DFT results

Crystal  Symmetry  System  Method  Remark  Result
lanthanum scandium sulfide LaSc$_{2}$S$_{4}$  No. 63  (023) surface  r²SCAN  -  γ$_{surf}$ 0.74 J/m²
Mg3Zn2O5  Immm  at 2 GPa  GGA-PBEsol  -  lowest Γ-point phonon frequency excluding acoustic modes (imaginary reported as negative) 130.0 1/cm; directionally averaged lattice thermal conductivity κ$_{L}$ at 300 K 13.37 W m⁻¹ K⁻¹; average lattice thermal conductivity of the isotopically pure crystal at 300 K 13.63 W m⁻¹ K⁻¹
m-zirconia  -  zirconium-site hafnium  HSE  -  total spin moment for q = 0 0 μ_B
thallium plutonium vanadium oxide TlPuVO$_{6}$  No. 5  -  r²SCAN  -  saturation magnetic polarisation J$_{s}$ 0.14 T
Fe$_{24}$AsSe$_{3}$S$_{20}$  No. 35  -  r²SCAN  -  max. atomic moment 2.98 μ_B; saturation magnetic polarisation J$_{s}$ 0.00 T; magnitude of the spin polarization at the Fermi level 0.00 %
gallium selenide GaSe$_{2}$  No. 2  -  r2SCAN+rVV10  -  convex hull distance ΔE$_{hull}$ 98 meV per atom; cohesive energy E$_{c}$ 3.29 eV per atom; volumetric mass density 4.87 g/cm³
GaSiTe  No. 166  -  HSE06 + SOC  -  intrinsic S at 600 K -54 μV K⁻¹; intrinsic S at 900 K -46 μV K⁻¹
cobalt vanadium sulfide CoV$_{2}$S$_{6}$  No. 12  -  r2SCAN+rVV10  -  E$_{f}$ -0.73 eV per atom
copper tantalum oxide CuTaO$_{3}$  No. 62  -  r2SCAN + SOC  The undoped crystal's own electrons and holes change the coefficient by 10 μV/K or more up to 10¹⁸ per cm³ at 600 K and up to 10²⁰ at 900 K, and the second set's often at heavier doping and lower temperature too. Those values, of which some even have their sign reversed, hang on the gap, and on giving electrons and holes the same relaxation time. r2SCAN usually makes a gap too narrow. HSE06 gives these bands a gap of 2.03 eV; The holes are so heavy that they may hop rather than move in bands, which the calculation assumes  intrinsic thermopower at 600 K with a scattering rate proportional to the density of states -724 μV K⁻¹; intrinsic thermopower at 900 K with a scattering rate proportional to the density of states -518 μV K⁻¹
La$_{2}$B$_{4}$O$_{9}$  No. 2  -  r2SCAN shifted to the HSE06 gap  -  refractive index for 589 nm light polarised at an angle of 47° to the b-axis 1.79; n (λ = 589 nm, E at 27° to a) 1.82; refractive index at 589 nm at 38° to the c axis 1.83
barium strontium tungsten oxide BaSr$_{2}$WO$_{6}$  No. 12  -  GGA-PBEsol  -  maximum zone-centre phonon frequency ω$_{max}$ of the modelled cell 778.0 1/cm
holmium cobalt silicide Ho$_{2}$Co$_{3}$Si$_{5}$  No. 15  -  r²SCAN  -  shear modulus of elasticity 94.2 GPa; Young's modulus 234 GPa; ν 0.24; volumetric mass density 7.44 g/cm³; bulk modulus (K) 151 GPa; universal anisotropy factor A$_{U}$ 0.16
In4Sb3As  P-43m  dilute Ru solute  r2SCAN+rVV10  it replaces In; with a chemical potential of -0.4 eV for the replaced atom  solution energy E$_{sol}$ (elemental solute reference) 1.72 eV
MnH2I4  P-1, triclinic  -  r2SCAN+U+rVV10  -  effective mass of electrons along the crystallographic a axis 0.63 m0; conduction-band effective mass at 3° from [011] 43 m0
Ba$_{6}$TeS$_{4}$  No. 63  at 300 K  r2SCAN+rVV10  metallic, and in good metals electrons carry most of the heat; the lattice part leaves out scattering by electrons, so may be too high  κ$_{L}$ 2.0 W m⁻¹ K⁻¹; monoisotopic lattice thermal conductivity 2.0 W m⁻¹ K⁻¹; lattice thermal conductivity at a grain size of 100 nm 1.5 W m⁻¹ K⁻¹; lattice thermal diffusivity 1.8 mm²/s; isochoric heat capacity per unit volume 1.12 MJ/(m³ K); C$_{v}$-weighted anharmonic phonon linewidth as % of frequency 1.4
CaSn intermetallic  No. 63  -  r²SCAN  -  average phonon frequency of the Ca atoms 147 1/cm; average phonon frequency of the Sn atoms 100 1/cm